{"compound": "CaSc3 intermetallic", "space_group": "P-6m2", "method": "r2SCAN meta-GGA", "remark": "metallic, and in good metals electrons carry most of the heat", "θD [K]": 322, "minimum lattice thermal conductivity [W/(m K)]": 0.67}
{"compound": "LaFe4Sb12", "space_group": "Im-3", "observed": "Debye temperature = 315 K (skutterudite, 298 K, from elastic constants, 99% dense)", "method": "r²SCANh", "remark": "perhaps far from converged in the k-mesh", "θD [K]": 306}
{"compound": "Ag3AlF8", "space_group": "P1", "method": "r2SCAN meta-GGA", "θD [K]": 219, "minimum lattice thermal conductivity [W/(m K)]": 0.60}